DFT results

According to DFT (r2SCAN), lithium pyrophosphate (Li4P2O7) in P21/c has a modulus of rigidity (G) of 33.2 GPa, a tensile modulus of 84.2 GPa, a Poisson's ratio σ of 0.27, a volumetric mass density of 2.37 g/cm³, a bulk modulus of 59.2 GPa and an elastic anisotropy index Aᵁ of 0.39.

At the r2SCAN+rVV10 level, BaIn4Te7 in Pmn21 shows a modulus of rigidity (G) of 5 GPa and a tensile modulus of 14 GPa.

According to DFT (r2SCAN), TiPd4Al in C2/m has a modulus of rigidity (G) of 41.1 GPa, a tensile modulus of 114 GPa, a Poisson's ratio σ of 0.39, a volumetric mass density of 9.35 g/cm³, a bulk modulus of 170 GPa and an elastic anisotropy index Aᵁ of 4.5.

At the DFT (r2SCAN) level, MnPt6Zn5 in Cmmm shows a modulus of rigidity (G) of 70.9 GPa, a tensile modulus of 190 GPa, a Poisson's ratio σ of 0.34, a volumetric mass density of 15.1 g/cm³, a bulk modulus of 193 GPa and an elastic anisotropy index Aᵁ of 0.77.

At the DFT (r2SCAN) level, Ba3NiC4 in C2/m shows a modulus of rigidity (G) of 17.5 GPa, a tensile modulus of 46.4 GPa, a Poisson's ratio σ of 0.33, a volumetric mass density of 5.11 g/cm³, a bulk modulus of 42.8 GPa and an elastic anisotropy index Aᵁ of 6.2.

According to DFT (r2SCAN), TiCo2Pd in P4/mmm has a modulus of rigidity (G) of 96.4 GPa, a tensile modulus of 245 GPa, a Poisson's ratio σ of 0.27, a volumetric mass density of 8.79 g/cm³, a bulk modulus of 176 GPa and an elastic anisotropy index Aᵁ of 0.73.

At the DFT (r2SCAN) level, Ti4MnRh3 in P4/mmm shows a modulus of rigidity (G) of 63.4 GPa, a tensile modulus of 172 GPa, a Poisson's ratio σ of 0.36, a volumetric mass density of 8.09 g/cm³, a bulk modulus of 205 GPa and an elastic anisotropy index Aᵁ of 0.46.

According to DFT (r2SCAN), BiRuS in P21/c has a modulus of rigidity (G) of 80 GPa and a tensile modulus of 199 GPa.

At the DFT (r2SCAN) level, Fe9ZnGe2 in P4/mmm shows a modulus of rigidity (G) of 68 GPa and a tensile modulus of 177 GPa.

At the DFT (r2SCAN) level, Sr2BiInO6 in P21/c shows a modulus of rigidity (G) of 64.9 GPa, a tensile modulus of 168 GPa, a Poisson's ratio σ of 0.29, a volumetric mass density of 6.95 g/cm³, a bulk modulus of 134 GPa and an elastic anisotropy index Aᵁ of 0.05.

At the DFT (r2SCAN) level, HfZr3Co2 in Fmm2 shows a modulus of rigidity (G) of 32.8 GPa, a tensile modulus of 89.9 GPa, a Poisson's ratio σ of 0.37, a volumetric mass density of 8.55 g/cm³, a bulk modulus of 113 GPa and an elastic anisotropy index Aᵁ of 2.0.

According to DFT (r2SCAN), Cu6ZnO8 in Fm-3m has a modulus of rigidity (G) of 36 GPa and a tensile modulus of 99 GPa.

At the DFT (r2SCAN) level, Ti3GaC2 MAX phase shows a modulus of rigidity (G) of 136 GPa and a tensile modulus of 323 GPa.

At the r2SCAN+rVV10 level, P3O6F3 in R3m shows a modulus of rigidity (G) of 7 GPa and a tensile modulus of 18 GPa.

At the DFT (r2SCAN) level, sodium metaborate (NaBO2) in R-3c shows a modulus of rigidity (G) of 22.8 GPa, a tensile modulus of 59.9 GPa, a Poisson's ratio σ of 0.31, a volumetric mass density of 2.54 g/cm³, a bulk modulus of 49.2 GPa and an elastic anisotropy index Aᵁ of 0.92. Experimentally, NaBO2 (R-3c) has a density of 2464 kg/m³ (298 K).

At the r2SCAN+U level, MnRhTiO6 in P-31c shows a modulus of rigidity (G) of 121 GPa, a tensile modulus of 307 GPa, a Poisson's ratio σ of 0.27, a volumetric mass density of 5.67 g/cm³, a bulk modulus of 217 GPa and an elastic anisotropy index Aᵁ of 0.41.

According to DFT (r2SCAN), HfTiTa2B4 in Pmm2 has a modulus of rigidity (G) of 197 GPa, a tensile modulus of 467 GPa, a Poisson's ratio σ of 0.19, a volumetric mass density of 11.4 g/cm³, a bulk modulus of 248 GPa and an elastic anisotropy index Aᵁ of 0.14.

At the DFT (r2SCAN) level, VMn2Co5 in I4/mmm shows a modulus of rigidity (G) of 106 GPa, a tensile modulus of 262 GPa, a Poisson's ratio σ of 0.24, a volumetric mass density of 8.01 g/cm³, a bulk modulus of 165 GPa and an elastic anisotropy index Aᵁ of 0.45.

According to DFT (r2SCAN), MgZr4Ag in P4/mmm has a modulus of rigidity (G) of 28.7 GPa, a tensile modulus of 76.0 GPa, a Poisson's ratio σ of 0.33, a volumetric mass density of 6.17 g/cm³, a bulk modulus of 72.7 GPa and an elastic anisotropy index Aᵁ of 4.6.

At the r2SCAN+rVV10 level, La9InTe14 in P1 shows a modulus of rigidity (G) of 18 GPa and a tensile modulus of 48 GPa.

According to DFT (r2SCAN), Al2Se2S in Imm2 has a modulus of rigidity (G) of 22 GPa and a tensile modulus of 54 GPa.

At the DFT (r2SCAN) level, EuPtIn4 in Cmcm shows a modulus of rigidity (G) of 31.2 GPa, a tensile modulus of 81.0 GPa, a Poisson's ratio σ of 0.30, a volumetric mass density of 9.33 g/cm³, a bulk modulus of 66.3 GPa and an elastic anisotropy index Aᵁ of 0.75.

According to DFT (r2SCAN), PdHfF6 in R-3 has a modulus of rigidity (G) of 17.0 GPa, a tensile modulus of 35.6 GPa, a Poisson's ratio σ of 0.05, a volumetric mass density of 5.45 g/cm³, a bulk modulus of 9.4 GPa and an elastic anisotropy index Aᵁ of 6.6.

According to DFT (r2SCAN), KBiGeTe3 in P3m1 has a modulus of rigidity (G) of 20 GPa and a tensile modulus of 49 GPa.

At the DFT (r2SCAN) level, CdGeO3 perovskite in Pnma shows a modulus of rigidity (G) of 111 GPa and a tensile modulus of 283 GPa.

According to DFT (r2SCAN), Pd2Te3 in R-3 has a modulus of rigidity (G) of 21.0 GPa, a tensile modulus of 56.2 GPa, a Poisson's ratio σ of 0.34, a volumetric mass density of 8.06 g/cm³, a bulk modulus of 54.8 GPa and an elastic anisotropy index Aᵁ of 0.65.

At the DFT (r2SCAN) level, GdAl3(BO3)4 in C2 shows a modulus of rigidity (G) of 90.8 GPa, a tensile modulus of 237 GPa, a Poisson's ratio σ of 0.30, a volumetric mass density of 4.33 g/cm³, a bulk modulus of 193 GPa and an elastic anisotropy index Aᵁ of 0.64.

At the DFT (r2SCAN) level, Zr4PtCu in I422 shows a modulus of rigidity (G) of 25.7 GPa, a tensile modulus of 72.4 GPa, a Poisson's ratio σ of 0.41, a volumetric mass density of 8.79 g/cm³, a bulk modulus of 131 GPa and an elastic anisotropy index Aᵁ of 1.3.

According to DFT (PBEsol), Li3NiIr5Zn in Cm has a modulus of rigidity (G) of 82 GPa and a tensile modulus of 216 GPa.

At the DFT (r2SCAN) level, HfV8W3 in P3m1 shows a modulus of rigidity (G) of 83.2 GPa, a tensile modulus of 222 GPa, a Poisson's ratio σ of 0.33, a volumetric mass density of 10.8 g/cm³, a bulk modulus of 222 GPa and an elastic anisotropy index Aᵁ of 0.07.

At the DFT-LDA level, Y2Sc3Si4 in Pnma shows a modulus of rigidity (G) of 63 GPa and a tensile modulus of 157 GPa.

According to r2SCAN+rVV10, CsCeP2S6 in P21/c has a modulus of rigidity (G) of 11.5 GPa, a tensile modulus of 30.0 GPa, a Poisson's ratio σ of 0.31, a volumetric mass density of 3.38 g/cm³, a bulk modulus of 25.5 GPa and an elastic anisotropy index Aᵁ of 1.1.